Ca3IrO6 (space group No. 14), neutral Ca vacancy, site 2a at 0 0 0, Ca-rich; r2SCAN; formation energy of the unrelaxed defect: 9.02 eV
Zr3O (space group No. 167); r2SCAN; lowest principal value of ρe-ph at 300 K from r2SCAN with any correction for spin-orbit interaction: 35.84 μΩ cm
SrHgCdF6 (space group No. 163); r2SCAN; mean Bader charge on strontium atoms: 1.75 e; mean Bader charge on mercury atoms: 1.33 e; mean Bader charge on cadmium atoms: 1.50 e; mean Bader charge on fluorine atoms: -0.76 e
Mg14CoAlO16 (space group No. 47); r²SCAN+U; electron effective mass: 0.38 m_e
C8H10Br2N6O2Zn (space group No. 2); r²SCAN+rVV10 shifted to the HSE06 gap; long-wavelength index of refraction: 1.79; high-frequency dielectric constant ε∞: 3.21; index of refraction at 589 nm: 1.84; Δn (long-wavelength limit): 0.236; Δn(589 nm): 0.262; Abbe's number: 24
Sc9InAl2 (space group P4/mmm); r2SCAN; modulus of rigidity: 44.8 GPa; tensile modulus: 110 GPa; Poisson's ratio: 0.22; ρ_calc: 3.55 g/cm³; bulk modulus (K): 65.9 GPa; elastic anisotropy index Aᵁ: 0.22
sillenite-type Bi12GeO20(100) deposited on monoclinic La2SiO5(100); r²SCAN+rVV10; shortest interatomic distance across the interface: 2.11 Å
rhombohedral RbTmO2(0001) grown on hexagonal WSe2(0001); r²SCAN+rVV10 with HSE06 band edges (remark: 4f levels left out); valence band offset ΔEv (positive if lower in WSe2): 0.435 eV; conduction band offset ΔEc (positive if lower in WSe2): 4.14 eV
Mn2NiGa (space group No. 129); r2SCAN; net magnetic moment μ: 0.25 μ_B/atom
AgPd5Se8 (space group No. 216); r2SCAN; mean Bader charge on silver atoms: 0.31 e; mean Bader charge on palladium atoms: 0.28 e; mean Bader charge on selenium atoms: -0.21 e
BaV2O6 (space group No. 21); DD-r²SCANH with spin-orbit coupling; Eg^dir − Eg (DD-r2SCANH): 0.06 eV
MnPa2S6 (space group No. 58); r²SCAN+rVV10 shifted to the HSE06 gap; n (E ∥ a, λ = 589 nm): 3.54; refractive index along the b axis at 589 nm: 3.68; refractive index along the c axis at 589 nm: 4.06